BaPtO3 (P63cm) by r2SCAN → principal EFG component Vzz at the Ba site 7.42 ×10²¹ V/m², EFG asymmetry parameter η at the Ba site 0.02, size of the Ba NMR quadrupolar coupling CQ 42.3 MHz, highest-frequency Ba NQR line 21.2 MHz
HfNa2Pb3S6 (C2/m, No. 12) by r2SCAN → principal EFG component Vzz at the Na site 0.36 ×10²¹ V/m², EFG asymmetry parameter η at the Na site 0.92, size of the Na NMR quadrupolar coupling CQ 0.897 MHz, highest-frequency Na NQR line 0.508 MHz, principal EFG component Vzz at the Hf site 12.5 ×10²¹ V/m², EFG asymmetry parameter η at the Hf site 0.08
PbBi2Nb2O9 (I4/mmm) by r2SCAN → principal EFG component Vzz at the Pb site 9.65 ×10²¹ V/m², EFG asymmetry parameter η at the Pb site 0.00, principal EFG component Vzz at the Bi site -20.2 ×10²¹ V/m², EFG asymmetry parameter η at the Bi site 0.00, size of the Bi NMR quadrupolar coupling CQ 206 MHz, highest-frequency Bi NQR line 34.3 MHz
Ag2Br3K (Pmmn, No. 59) by r2SCAN+rVV10 → principal EFG component Vzz at the K site 0.62 ×10²¹ V/m², EFG asymmetry parameter η at the K site 0.97, size of the K NMR quadrupolar coupling CQ 0.908 MHz, highest-frequency K NQR line 0.521 MHz, principal EFG component Vzz at the Ag site -7.84 ×10²¹ V/m², EFG asymmetry parameter η at the Ag site 0.15
Ni3Cu3Zn2 (Pmmm) by r2SCAN → principal EFG component Vzz at the Zn site 1.02 ×10²¹ V/m², EFG asymmetry parameter η at the Zn site 0.55, size of the Zn NMR quadrupolar coupling CQ 3.00 MHz, highest-frequency Zn NQR line 0.854 MHz
MgZn2Br6 (C2/c) by r2SCAN+rVV10 → principal EFG component Vzz at the Mg site -0.28 ×10²¹ V/m², EFG asymmetry parameter η at the Mg site 0.94, size of the Mg NMR quadrupolar coupling CQ 1.34 MHz, highest-frequency Mg NQR line 0.359 MHz, principal EFG component Vzz at the Zn site 2.14 ×10²¹ V/m², EFG asymmetry parameter η at the Zn site 0.18
H7ReSr3 (P63/mmc, No. 194) by r2SCAN → principal EFG component Vzz at the Re site 4.22 ×10²¹ V/m², EFG asymmetry parameter η at the Re site 0.00, size of the Re NMR quadrupolar coupling CQ 198 MHz, highest-frequency Re NQR line 59.4 MHz
Ca3MnNiO6 (R-3c, No. 167) by r2SCAN+U → principal EFG component Vzz at the O site -4.76 ×10²¹ V/m², EFG asymmetry parameter η at the O site 0.87, size of the O NMR quadrupolar coupling CQ 2.94 MHz, highest-frequency O NQR line 0.796 MHz